Crystal  Symmetry  Theory  Remark  Result
monoclinic Ag3CuSe3  C2/m, #12  DFT-r2SCAN  -  minimum Cu–Se interatomic distance 2.42 Å; minimum Ag–Se interatomic distance 2.57 Å
tetragonal C3Ta2Ti  I4/mmm, #139  PBEsol+DMFT  -  max. long-lived d moment (PM state) 0.054 Bohr magnetons; largest instantaneous d-shell magnetic moment 1.507 Bohr magnetons; mass enhancement factor 1.034
monoclinic NiO6PdY2  P2_1/c, #14  r²SCAN+U  -  rigidity modulus 76.5 GPa; tensile modulus 202 GPa; Poisson's ratio ν 0.32; theoretical density 6.44 g/cc; bulk modulus −V(∂P/∂V) 185 GPa; AU 0.23
MgB4  Pnma  DFT-HSE06  -  calculated energy band gap 0.67 eV
tetragonal Bi4ClO8Ta  P4/mmm, #123  DFT-HSE06  -  calculated minimum vertical gap between the valence and conduction bands 2.83 eV; calculated energy gap including spin-orbit interaction 2.28 eV; calculated SOC-corrected minimum direct gap 2.59 eV
monoclinic Cs3CuO3  P2_1/c, #14  r²SCAN+U  -  calculated energy band gap 1.29 eV
monoclinic C15H13N3O2  Pc, #7  r²SCAN+rVV10  -  minimum H–N interatomic distance 1.03 Å; minimum C–H interatomic distance 1.08 Å; minimum O–N interatomic distance 1.24 Å; minimum C–N interatomic distance 1.30 Å; nearest-neighbour C–C distance 1.35 Å
NiSeS  I4/m  r²SCAN+rVV10  -  magnetization M 0.00 μB/atom
hexagonal CoGaTa  P-62m, #189  DFT-r2SCAN  -  magnetic moment on the tantalum atom 0.05 Bohr magnetons
orthorhombic Cl8Mn3Ni  C222, #21  r²SCAN+U  -  calculated energy band gap 2.77 eV
rhombohedral Co3Ni3Si2  R3m, #160  DFT-r2SCAN  -  avg. Bader vol. (Co) 10.6 Å3; avg. Bader vol. (Ni) 10.3 Å3; avg. Bader vol. (Si) 11.2 Å3
CrB-type NiB(010)/cubic BaZrO3(100) stack  -  r²SCAN+rVV10  this method failed a lab check: work of separation  work of interfacial separation 1.87 J m-2